Computed values

Crystal, Space group, Theory, Result
Y2SmTl3Se6, C2/m, r2SCAN+rVV10, thallium 6s occupation number per atom 1.9; VBM-referenced center of mass of the occupied Tl 6s partial DOS -4.95 eV; thallium 6p occupation number per atom 0.9; samarium 5d occupation number per atom 1.8; yttrium 4d occupation number per atom 1.8; selenium 4p occupation number per atom 4.7
Al3AgPt4Y2, P-4m2, r2SCAN meta-GGA, yttrium 4d occupation number per atom 1.9; centroid of the occupied Y 4d PDOS (E_F = 0) -2.89 eV; platinum 5d occupation number per atom 9.0; centroid of the occupied Pt 5d PDOS (E_F = 0) -3.86 eV; silver 4d occupation number per atom 9.7; centroid of the occupied Ag 4d PDOS (E_F = 0) -5.26 eV
Pt3ScCa2Ge4, P-4m2, r2SCAN meta-GGA, germanium 4p occupation number per atom 3.1; centroid of the occupied Ge 4p PDOS (E_F = 0) -3.13 eV
Rh2VAl, I4/mmm, r2SCAN meta-GGA, rhodium 4d occupation number per atom 8.4; centroid of the occupied Rh 4d PDOS (E_F = 0) -3.29 eV; vanadium 3d occupation number per atom 3.7; centroid of the occupied V 3d PDOS (E_F = 0) -2.32 eV; aluminum 3p occupation number per atom 2.3; centroid of the occupied Al 3p PDOS (E_F = 0) -3.86 eV
Gadox (Gd2O2S), -, r2SCAN meta-GGA, sulfur 3p occupation number per atom 4.8; VBM-referenced center of mass of the occupied S 3p partial DOS -1.42 eV
FeCo5, C2/m, r2SCAN meta-GGA, iron 3d occupation number per atom 6.7; centroid of the occupied Fe 3d PDOS (E_F = 0) -2.97 eV; cobalt 3d occupation number per atom 7.8; centroid of the occupied Co 3d PDOS (E_F = 0) -2.83 eV
RhCaNaH6, F-43m, r2SCAN meta-GGA, rhodium 4d occupation number per atom 8.4; VBM-referenced center of mass of the occupied Rh 4d partial DOS -0.96 eV; hydrogen 1s occupation number per atom 1.3; VBM-referenced center of mass of the occupied H 1s partial DOS -1.73 eV
Zn2AuLa6, Fmmm, r2SCAN meta-GGA, zinc 3d occupation number per atom 9.9; centroid of the occupied Zn 3d PDOS (E_F = 0) -7.20 eV
Ta4GeSi, P4/mcc, r2SCAN meta-GGA, tantalum 5d occupation number per atom 4.1; centroid of the occupied Ta 5d PDOS (E_F = 0) -2.61 eV; germanium 4s occupation number per atom 1.2; centroid of the occupied Ge 4s PDOS (E_F = 0) -10.30 eV; germanium 4p occupation number per atom 3.0; centroid of the occupied Ge 4p PDOS (E_F = 0) -4.61 eV
CrTaSi, P-62m, r2SCAN meta-GGA, tantalum 5d occupation number per atom 4.1; centroid of the occupied Ta 5d PDOS (E_F = 0) -2.91 eV; chromium 3d occupation number per atom 5.4; centroid of the occupied Cr 3d PDOS (E_F = 0) -1.68 eV; silicon 3p occupation number per atom 2.9; centroid of the occupied Si 3p PDOS (E_F = 0) -3.98 eV
Pt3Bi2Te2, C2/m, r2SCAN meta-GGA, tellurium 5s occupation number per atom 1.9; centroid of the occupied Te 5s PDOS (E_F = 0) -12.07 eV; tellurium 5p occupation number per atom 4.1; centroid of the occupied Te 5p PDOS (E_F = 0) -4.05 eV
AuZr4C3, P6_3/mmc, r2SCAN meta-GGA, zirconium 4d occupation number per atom 2.8; gold 5d occupation number per atom 9.6; centroid of the occupied Au 5d PDOS (E_F = 0) -4.90 eV; carbon 2p occupation number per atom 3.3; centroid of the occupied C 2p PDOS (E_F = 0) -2.98 eV
Al3CoLu2, P6_3/mmc, r2SCAN meta-GGA, lutetium 5d occupation number per atom 2.2; centroid of the occupied Lu 5d PDOS (E_F = 0) -2.27 eV; lutetium 4f occupation number per atom 14; centroid of the occupied Lu 4f PDOS (E_F = 0) -4.78 eV; cobalt 3d occupation number per atom 7.9; centroid of the occupied Co 3d PDOS (E_F = 0) -1.77 eV
Pd9SrGe3, C2/m, r2SCAN meta-GGA, palladium 4d occupation number per atom 9.4; centroid of the occupied Pd 4d PDOS (E_F = 0) -2.93 eV; germanium 4s occupation number per atom 1.4; centroid of the occupied Ge 4s PDOS (E_F = 0) -9.46 eV; germanium 4p occupation number per atom 2.7; centroid of the occupied Ge 4p PDOS (E_F = 0) -4.37 eV
FrPd2S3, R-3m, r2SCAN+rVV10, palladium 4d occupation number per atom 8.8; VBM-referenced center of mass of the occupied Pd 4d partial DOS -2.48 eV; sulfur 3p occupation number per atom 4.6; VBM-referenced center of mass of the occupied S 3p partial DOS -2.57 eV
AgCu7, Pmmm, r2SCAN meta-GGA, copper 3d occupation number per atom 9.8; centroid of the occupied Cu 3d PDOS (E_F = 0) -2.91 eV; silver 4d occupation number per atom 9.8; centroid of the occupied Ag 4d PDOS (E_F = 0) -5.44 eV
C7H6ClNS, P-1, r2SCAN+rVV10, sulfur 3p occupation number per atom 4.4; VBM-referenced center of mass of the occupied S 3p partial DOS -1.22 eV; chlorine 3p occupation number per atom 5.1; VBM-referenced center of mass of the occupied Cl 3p partial DOS -3.54 eV
NdTl, Pm-3m, r2SCAN meta-GGA, neodymium 5d occupation number per atom 2.2; centroid of the occupied Nd 5d PDOS (E_F = 0) -1.73 eV; thallium 6s occupation number per atom 1.4; centroid of the occupied Tl 6s PDOS (E_F = 0) -6.76 eV; thallium 6p occupation number per atom 2.0; centroid of the occupied Tl 6p PDOS (E_F = 0) -1.61 eV
Ba2MgPd4Ge3, P-4m2, r2SCAN meta-GGA, germanium 4p occupation number per atom 3.2; centroid of the occupied Ge 4p PDOS (E_F = 0) -2.74 eV
Y5Pd2Ga, I4/mcm, r2SCAN meta-GGA, gallium 4p occupation number per atom 2.7; centroid of the occupied Ga 4p PDOS (E_F = 0) -1.50 eV
Ag12TeO7, R-3, r2SCAN meta-GGA, silver 4d occupation number per atom 9.8; centroid of the occupied Ag 4d PDOS (E_F = 0) -3.54 eV; tellurium 5s occupation number per atom 0.7; centroid of the occupied Te 5s PDOS (E_F = 0) -10.48 eV; tellurium 5p occupation number per atom 1.3; centroid of the occupied Te 5p PDOS (E_F = 0) -6.40 eV
Zn4AgPd3Sr2, P-4m2, r2SCAN meta-GGA, palladium 4d occupation number per atom 9.7; centroid of the occupied Pd 4d PDOS (E_F = 0) -3.04 eV; silver 4d occupation number per atom 9.9; centroid of the occupied Ag 4d PDOS (E_F = 0) -5.30 eV; zinc 3d occupation number per atom 10; centroid of the occupied Zn 3d PDOS (E_F = 0) -7.40 eV
TiVCrMn, P4mm, r2SCAN meta-GGA, manganese 3d occupation number per atom 5.8; centroid of the occupied Mn 3d PDOS (E_F = 0) -2.29 eV
Ir2Ga9, Pc, r2SCAN meta-GGA, iridium 5d occupation number per atom 8.0; centroid of the occupied Ir 5d PDOS (E_F = 0) -3.54 eV; gallium 4s occupation number per atom 1.1; centroid of the occupied Ga 4s PDOS (E_F = 0) -6.49 eV; gallium 4p occupation number per atom 2.0; centroid of the occupied Ga 4p PDOS (E_F = 0) -4.34 eV
BiRbPo2, R-3m, r2SCAN+rVV10, polonium 6p occupation number per atom 4.6; VBM-referenced center of mass of the occupied Po 6p partial DOS -1.26 eV
C8H13F2N3O3S, P21, r2SCAN+rVV10, nitrogen 2p occupation number per atom 3.4; VBM-referenced center of mass of the occupied N 2p partial DOS -5.93 eV; sulfur 3p occupation number per atom 4.0; VBM-referenced center of mass of the occupied S 3p partial DOS -2.11 eV; fluorine 2p occupation number per atom 5.7; VBM-referenced center of mass of the occupied F 2p partial DOS -3.29 eV
C26H38N4NiO4, P-1, r2SCAN+rVV10, nitrogen 2p occupation number per atom 3.3; VBM-referenced center of mass of the occupied N 2p partial DOS -5.21 eV; hydrogen 1s occupation number per atom 0.7; VBM-referenced center of mass of the occupied H 1s partial DOS -6.30 eV; nickel 3d occupation number per atom 8.3; VBM-referenced center of mass of the occupied Ni 3d partial DOS -1.91 eV
Ga2Ir2CoMn2V, P-4m2, r2SCAN meta-GGA, iridium 5d occupation number per atom 8.1; centroid of the occupied Ir 5d PDOS (E_F = 0) -3.09 eV; gallium 4s occupation number per atom 1.2; centroid of the occupied Ga 4s PDOS (E_F = 0) -7.53 eV; gallium 4p occupation number per atom 2.6; centroid of the occupied Ga 4p PDOS (E_F = 0) -3.85 eV
AlAu4Sc2La, R-3m, r2SCAN meta-GGA, gold 5d occupation number per atom 9.6; centroid of the occupied Au 5d PDOS (E_F = 0) -5.31 eV; aluminum 3p occupation number per atom 2.7; centroid of the occupied Al 3p PDOS (E_F = 0) -3.60 eV
C2H5N3O4S2, P212121, r2SCAN+rVV10, carbon 2p occupation number per atom 2.4; VBM-referenced center of mass of the occupied C 2p partial DOS -5.61 eV; hydrogen 1s occupation number per atom 0.5; VBM-referenced center of mass of the occupied H 1s partial DOS -8.04 eV; oxygen 2p occupation number per atom 4.9; VBM-referenced center of mass of the occupied O 2p partial DOS -3.57 eV
MgPd3, Fm-3m, r2SCAN meta-GGA, palladium 4d occupation number per atom 9.5; centroid of the occupied Pd 4d PDOS (E_F = 0) -2.40 eV
Al4GaAg8, Amm2, r2SCAN meta-GGA, aluminum 3p occupation number per atom 2.5; centroid of the occupied Al 3p PDOS (E_F = 0) -3.74 eV